First-principles data

Q: What does r2SCAN + spin-orbit coupling give for Mn3Al [I4/mmm]?
A: The net spin magnetization is 0.44 T.

Task: estimate the r2SCAN result for CaLa2PbO6 [R-3].
Answer: volume 16 Å3/atom

Task: estimate the r2SCAN result for Zr2Ni21B6 [Fm-3m].
Answer: N_4d(EF) of Zr in states/(eV·Zr atom) 0.42, N_3d(EF) of Ni in states/(eV·Ni atom) 0.71 and N_2p(EF) of B in states/(eV·B atom) 0.26

Task: estimate the r2SCAN + spin-orbit coupling result for Mn4Co3Pt [Pmmm].
Answer: m_orb(Pt) for M ∥ b 0.030 Bohr magnetons

Q: What does r2SCAN with the coupling to phonons give for TiP-type HfP?
A: The linear specific heat coefficient at the r2SCAN level is 1.67 mJ/(mol K²).

Task: estimate the r2SCAN result for Y2IrP [Amm2].
Answer: CIE L* 76, CIE 1976 a* coordinate -2, CIELAB yellow-blue coordinate b* 1 and chroma (C*ab) 2

Q: What does r2SCAN with HSE06 band edges give for a Cd vacancy in Cd5OS4 [I-4m2] (4e site, x = 0, y = 0, z = 0.22, in the growth limit that most favours the defect) (remark: further charges may be stable)?
A: The formation energy at the VBM for charge state +4 is -0.71 eV, the formation energy at the VBM for charge state +3 is -0.04 eV, the formation energy at the VBM for charge state +2 is 0.82 eV, the formation energy at the VBM for charge state +1 is 2.38 eV and the formation energy at the VBM for charge state 0 is 3.16 eV.

Task: estimate the r2SCAN+rVV10 result for a film of cubic YSe (100) on cubic Li3NbO4 (100).
Answer: minimum interfacial distance 2.36 Å and interface dipole Δ 0.41 eV

Q: What does r2SCAN+rVV10 shifted to the HSE06 gap give for C4H6N4O8 [P-1]?
A: The direct absorption onset at α = 1 μm⁻¹ is 5.28 eV, the calculated onset–gap separation (E_onset − E_gap) is 0.10 eV, the direct absorption onset at α = 10 μm⁻¹ is 5.52 eV, the direct absorption coefficient at 589 nm is 0.00 per μm and the ideal solar cell efficiency η (thickness L = 0.5 μm, direct absorption) is 0.0 %.

Q: What does PBEsol+DMFT give for Ni2Ga2Sn [P-3m1] (-4.5% equibiaxial strain in (0001))?
A: The maximum PM-phase persistent d-shell moment is 0.026 Bohr magnetons, the largest instantaneous d-shell magnetic moment is 0.938 Bohr magnetons and the effective mass enhancement is 1.107.

Task: estimate the r2SCAN+rVV10 result for NH3 [P213] (remark: without LO-TO splitting).
Answer: highest-frequency Γ mode without LO–TO splitting 3504 cm-1

Task: estimate the HSEsol result for CuSn2 (111) [Fm-3m] (7.4 Å thick layer) (remark: doubtful).
Answer: E_vac − EF 4.2 eV

Task: estimate the r2SCAN result for Sr2CuO4 [I4/mmm].
Answer: energy of the highest-frequency phonon mode 70 meV

Task: estimate the PET-MAD-S 1.6 (machine-learned potential) result for BaMgPd2Al2 [P-3m1].
Answer: formation enthalpy -0.7 eV per atom

Q: What does r2SCAN give for NbMnGe [Pnma]?
A: The formation enthalpy is -0.4 eV per atom.

Q: What does r2SCAN give for Y3RuAu2 [P4/mmm]?
A: The (ρλ)_max (worst transport axis) is 13.4 ×10⁻¹⁶ Ω m².